Simulation summary

CaMg2In in Pmmn / DFT-r2SCAN / energy above hull (E_hull): 29 meV atom⁻¹ / energy of cohesion: 2.26 eV/atom / density of states at the Fermi energy: 0.35 per eV per atom / Sommerfeld parameter γ from the bare DOS at EF: 3.32 mJ/(mol K²) / ρ: 3.19 g/cm³
La3N2S in P-3m1, no. 164 / DFT-r2SCAN / energy above hull (E_hull): 0.0 meV atom⁻¹ / energy of cohesion: 5.91 eV/atom / density of states at the Fermi energy: 0.22 per eV per atom / Sommerfeld parameter γ from the bare DOS at EF: 3.12 mJ/(mol K²) / ρ: 6.36 g/cm³
WFePt6 intermetallic in C2/m, no. 12 / DFT-r2SCAN / energy above hull (E_hull): 24 meV atom⁻¹ / energy of cohesion: 6.12 eV/atom / density of states at the Fermi energy: 0.60 per eV per atom / Sommerfeld parameter γ from the bare DOS at EF: 11.36 mJ/(mol K²) / ρ: 19.53 g/cm³ / SOC-corrected formation energy: -0.254 eV/atom
FeCu6Zn3 intermetallic in P21/m, no. 11 / DFT-r2SCAN / energy above hull (E_hull): 57 meV atom⁻¹ / energy of cohesion: 3.27 eV/atom / density of states at the Fermi energy: 0.34 per eV per atom / Sommerfeld parameter γ from the bare DOS at EF: 7.9 mJ/(mol K²) / ρ: 8.69 g/cm³
Pt2RhSi in Fmmm / DFT-r2SCAN / energy above hull (E_hull): 101 meV atom⁻¹ / energy of cohesion: 5.92 eV/atom / density of states at the Fermi energy: 0.76 per eV per atom / Sommerfeld parameter γ from the bare DOS at EF: 7.20 mJ/(mol K²) / ρ: 15.24 g/cm³ / SOC-corrected formation energy: -0.529 eV/atom
Mg2NiCr3S8 (magnesium nickel chromium sulfide) in R-3m, no. 166 / DFT-r2SCAN / energy above hull (E_hull): 51 meV atom⁻¹ / energy of cohesion: 4.10 eV/atom / density of states at the Fermi energy: 0.15 per eV per atom / Sommerfeld parameter γ from the bare DOS at EF: 5.0 mJ/(mol K²) / ρ: 3.34 g/cm³
Ba2PtAuAl4 intermetallic in Amm2, no. 38 / DFT-r2SCAN / energy above hull (E_hull): 16 meV atom⁻¹ / energy of cohesion: 4.16 eV/atom / density of states at the Fermi energy: 0.50 per eV per atom / Sommerfeld parameter γ from the bare DOS at EF: 9.36 mJ/(mol K²) / ρ: 6.45 g/cm³ / SOC-corrected formation energy: -0.725 eV/atom
CaMgZn4 intermetallic in F-43m, no. 216 / DFT-r2SCAN / energy above hull (E_hull): 44 meV atom⁻¹ / energy of cohesion: 1.83 eV/atom / density of states at the Fermi energy: 0.34 per eV per atom / Sommerfeld parameter γ from the bare DOS at EF: 4.86 mJ/(mol K²) / ρ: 5.05 g/cm³